Calculated properties

Compound  Space group  Theory  Result
Na2SO3 (sodium sulfite)  P-3  r2SCAN  average on-site IFC (Na) 50 N/m; average on-site IFC (S) 752 N/m; average on-site IFC (O) 277 N/m
chalcopyrite-type CuPN2  -  r2SCAN  average on-site IFC (Cu) 73 N/m; average on-site IFC (P) 673 N/m; average on-site IFC (N) 405 N/m
K2S3 (potassium trisulfide)  Cmc2_1  r²SCAN+rVV10  average on-site IFC (K) 35 N/m; average on-site IFC (S) 121 N/m
CsCoCl3 (cesium cobalt trichloride)  P6_3/mmc  r²SCAN+U+rVV10  average on-site IFC (Cs) 27 N/m; average on-site IFC (Co) 103 N/m; average on-site IFC (Cl) 64 N/m
CaLuO(BO3)  Pnma  r2SCAN  average on-site IFC (Ca) 145 N/m; average on-site IFC (Lu) 267 N/m; average on-site IFC (B) 605 N/m; average on-site IFC (O) 277 N/m
AgO  P21/c  r2SCAN  average on-site IFC (Ag) 222 N/m; average on-site IFC (O) 167 N/m
ZnGa2S4  P-42m  r2SCAN  average on-site IFC (Zn) 112 N/m; average on-site IFC (Ga) 183 N/m; average on-site IFC (S) 155 N/m
RbNbO(AsO4)Cl  P4/nmm  r2SCAN  average on-site IFC (Rb) 24 N/m; average on-site IFC (Nb) 561 N/m; average on-site IFC (As) 786 N/m; average on-site IFC (O) 278 N/m; average on-site IFC (Cl) 50 N/m
Fe2Co3Ge  P-3m1  r2SCAN  average on-site IFC (Fe) 184 N/m; average on-site IFC (Co) 177 N/m; average on-site IFC (Ge) 168 N/m
ZnCr2F12  P-1  r²SCAN+U+rVV10  average on-site IFC (Zn) 163 N/m; average on-site IFC (Cr) 689 N/m; average on-site IFC (F) 165 N/m
La3SbN2  Pmmn  r2SCAN  average on-site IFC (La) 134 N/m; average on-site IFC (Sb) 64 N/m; average on-site IFC (N) 114 N/m
VSbO4  P21/c  r2SCAN  average on-site IFC (V) 305 N/m; average on-site IFC (Sb) 546 N/m; average on-site IFC (O) 237 N/m